First-principles data

r2SCAN+rVV10 with HSE06 band edges gives triclinic Fe3Al2Si3 (001) contacted by hexagonal Mg (10-10) (remark: this method failed a lab check: a barrier's change between two metals on one substrate) a Schottky barrier height for electrons of 0.812 eV and a Schottky barrier height for holes of 0.193 eV.
r2SCAN+rVV10 with HSE06 band edges gives cubic BaSe (100) contacted by orthorhombic NiGe (001) (remark: this method failed a lab check: a barrier's change between two metals on one substrate) a Schottky barrier height for electrons of 0.71 eV and a Schottky barrier height for holes of 1.95 eV.
r2SCAN+rVV10 with HSE06 band edges gives monolayer α-In2Se3 (octahedral In down) on Os(0001) (remark: the sheet didn't stay whole; this method failed a lab check: a barrier's change between two contacts, against spectra) a Schottky barrier height for electrons of -0.17 eV and a Schottky barrier height for holes of 1.708 eV.
r2SCAN with HSE06 band edges predicts that NiGe/H-terminated diamond (111) (remark: this method failed its lab check) has a Schottky barrier height for electrons of 4.80 eV and a Schottky barrier height for holes of 0.50 eV.
r2SCAN+rVV10 with HSE06 band edges gives BN (110) (zinc blende structure) with a Rh (111) overlayer a Schottky barrier height for electrons of 3.28 eV.
r2SCAN+rVV10 with HSE06 band edges gives X1-La2SiO5 (100) contacted by tetragonal WSi2 (001), lattice match 2 (remark: this method failed a lab check: a barrier's change between two metals on one substrate) a Schottky barrier height for electrons of 1.95 eV and a Schottky barrier height for holes of 4.29 eV.
r2SCAN with hybrid band edges predicts that an a-Ca0.7Si0.3O1.3 gate dielectric on 4H-SiC (remark: a learned potential made the glass; this method failed a lab check: barrier for electrons) has a band offset CBM(Ca0.7Si0.3O1.3) − CBM(4H-SiC) of 0.688 eV.
r2SCAN+rVV10 with HSE06 band edges gives tetragonal PtS (101) contacted by fcc Pt (111) (remark: this method failed a lab check: a barrier's change between two metals on one substrate) a Schottky barrier height for electrons of 0.782 eV and a Schottky barrier height for holes of 0.784 eV.
r2SCAN+rVV10 with HSE06 band edges gives Ag(111) on InTaO4(010) (wolframite structure) a Schottky barrier height for electrons of 2.21 eV.
r2SCAN+rVV10 with HSE06 band edges gives cubic Ge (111) contacted by fcc Pt (110), lattice match 4 (remark: this method failed a lab check: a barrier's change between two metals on one substrate) a Schottky barrier height for electrons of 0.663 eV and a Schottky barrier height for holes of 0.00826 eV. As measured, Pt on Ge has a Schottky barrier for electrons of 0.58 eV (n-type, I-V).
r2SCAN+rVV10 with HSE06 band edges predicts that PbF2 (111) (fluorite structure) with an Ag (111) overlayer has a Schottky barrier height for electrons of 2.26 eV.
r2SCAN+rVV10 with HSE06 band edges gives α-SeO2 (100) contacted by orthorhombic Ti6Ge5 (010) (remark: this method failed a lab check: a barrier's change between two metals on one substrate) a Schottky barrier height for electrons of 2.55 eV and a Schottky barrier height for holes of 2.47 eV.
r2SCAN+rVV10 with HSE06 band edges predicts that Tl(0001) on Mg2SiO4(100) (olivine structure) has a Schottky barrier height for electrons of 3.10 eV.
r2SCAN with hybrid band edges predicts that an a-GaO1.29N0.14 gate dielectric on monolayer MoTe2 (remark: a learned potential made the glass; this method failed its lab check) has a band offset CBM(Ga1O1.29N0.14) − CBM(MoTe2) of -0.488 eV and a band offset VBM(MoTe2) − VBM(Ga1O1.29N0.14) of 3.404 eV.
r2SCAN with HSE06 band edges gives CrPt3 on β-Ga2O3(100) (remark: this method failed its lab check) a Schottky barrier height for electrons of 1.15 eV and a Schottky barrier height for holes of 3.04 eV.
r2SCAN+rVV10 with HSE06 band edges gives Ccce AuSn4(010) on F-43m YNiSb(110), fit 2 (remark: this method failed a lab check: a barrier's change between two metals on one substrate) a Schottky barrier height for electrons of 0.240 eV and a Schottky barrier height for holes of 0.161 eV.